According to phonons alone in r²SCAN, at 300 K, ZrCu2Si2 [I4/mmm] has an electron mean free path λ at room temperature (r2SCAN, with any SOC correction) of 14.7 nm and an electron-phonon resistivity ρe-ph at room temperature of 26.03 μΩ-cm.

According to phonons alone in r²SCAN, at 300 K, BaCu [P6_3/mmc] has an electron mean free path λ at room temperature (r2SCAN, with any SOC correction) of 11.1 nm and an electron-phonon resistivity ρe-ph at room temperature of 32.08 μΩ-cm.

According to the Boltzmann equation for a metal (on r²SCAN's electron-phonon coupling, with PBEsol's spin-orbit correction), Zr2Be2Hg [P4/mbm] has an electron mean free path λ at room temperature (r2SCAN, with any SOC correction) of 8.3 nm, a resistivity due to phonon scattering at room temperature, calculated with the r2SCAN functional and any correction for spin-orbit interaction of 61.97 μΩ-cm, an electrical resistivity of a square nanowire 8 nm wide at room temperature (r2SCAN, with any SOC correction) of 80.8 μΩ-cm, a r2SCAN Drude scattering time τ of electrons at room temperature, including any SOC correction of 23.5 fs, an electrical resistivity anisotropy ratio (max/min) of 1.60 and an intrinsic (phonon-limited) resistivity along the easy transport direction at room temperature of 46.43 μΩ-cm.

According to the Boltzmann equation for a metal (on r²SCAN's electron-phonon coupling, with PBEsol's spin-orbit correction), TaW3 [Immm] has an electron mean free path λ at room temperature (r2SCAN, with any SOC correction) of 25.6 nm, a resistivity due to phonon scattering at room temperature, calculated with the r2SCAN functional and any correction for spin-orbit interaction of 5.02 μΩ-cm, an electrical resistivity of a square nanowire 8 nm wide at room temperature (r2SCAN, with any SOC correction) of 19.7 μΩ-cm, a Drude transport lifetime τtr at room temperature of 25.8 fs, a resistivity anisotropy ρ_max/ρ_min (r2SCAN, with any spin-orbit correction) of 1.10 and a lowest principal value of ρe-ph at room temperature from r2SCAN with any correction for spin-orbit interaction of 4.83 μΩ-cm.